DFT results

r2SCAN+U gives chromite (FeCr2O4) a cell volume (Z = 8) of 592.5 Å³ and a volume per atom of 10.58 Å³. DFT (PBEsol) gives fcc Mo a cell volume of 62.19 Å³ and a number of atoms in the cell of 4. r2SCAN meta-GGA predicts that monoclinic CaNiSn (P21/c) has a cell volume of 269.2 Å³, a number of atoms in the cell of 12 and a volume per atom of 22.43 Å³. DFT (PBEsol) predicts that orthorhombic Na2LiF3 (Immm) has a cell volume of 132.1 Å³ and a number of atoms in the cell of 12. optB88-vdW gives rhombohedral PbSnSe2 (R3m) a cell volume (hexagonal axes) of 355.9 Å³ and a number of atoms in the cell of 12. DFT (PBEsol) gives Sn2Ge2C3 (R3m) a cell volume (hexagonal axes, Z = 6) of 671.2 Å³ and a volume per atom of 15.98 Å³. PET-MAD-S 1.6 (machine-learned potential) gives MoO3 (Pna21) a cell volume (16 atoms) of 216.5 Å³. PET-MAD-S 1.6 (machine-learned potential) predicts that MoAg (Cmmm) has a cell volume (4 atoms) of 66.13 Å³. r2SCAN+U predicts that LiHg2TiF6 (C2) has a cell volume of 326.6 Å³, a number of formula units Z of 2 and a volume per atom of 16.33 Å³. DFT (PBEsol) predicts that tetragonal VNO (I41md) has a cell volume of 128.7 Å³ and a number of formula units Z of 4. r2SCAN meta-GGA predicts that monoclinic WIr3Si4 (C2/m) has a cell volume of 2269 Å³, a number of formula units Z of 20 and a volume per atom of 14.18 Å³. r2SCAN meta-GGA predicts that cubic ordered PdAl0.75In1.25 (P-43m) has a cell volume (12 atoms) of 242.2 Å³. r2SCANh predicts that monoclinic TiSn7O16 (C2) has a cell volume of 553.9 Å³ and a number of formula units Z of 2. DFT (PBE) predicts that monoclinic BaNCTeCl (P21/m) has a cell volume (10 atoms) of 284.6 Å³. r2SCAN meta-GGA gives cubic HfTi7N8 (Fm-3m) a cell volume of 625.9 Å³ and a number of formula units Z of 4. r2SCAN+rVV10 gives Y6NiI10 (P-1) a cell volume of 615.4 Å³ and a number of atoms in the cell of 17. DFT (PBE) predicts that trigonal SrCu2Sb2 (P-3m1) has a cell volume of 126.0 Å³, a number of formula units Z of 1 and a volume per atom of 25.20 Å³. MACE-MPA-0 (machine-learned potential) gives Nb3MoRu2 (P4/mmm) a cell volume (6 atoms) of 98.56 Å³. HSE06 hybrid DFT predicts that ZrTe2 (C2/m) has a cell volume (12 atoms) of 316.8 Å³. DFT (PBE) gives orthorhombic MnSiN2 (Pna21) a cell volume (16 atoms) of 172.1 Å³. LAK gives α-Sm (R-3m) a cell volume (hexagonal axes, 9 atoms) of 333.7 Å³. PET-OMat-S (machine-learned potential) predicts that orthorhombic Zr2AuCu (Cmmm) has a cell volume (Z = 2) of 150.0 Å³. r2SCAN meta-GGA gives RbPmF4 (P4/mmm) a cell volume of 103.4 Å³ and a number of atoms in the cell of 6. r2SCAN meta-GGA gives wurtzite AlAs a cell volume of 91.56 Å³, a number of formula units Z of 2 and a volume per atom of 22.89 Å³.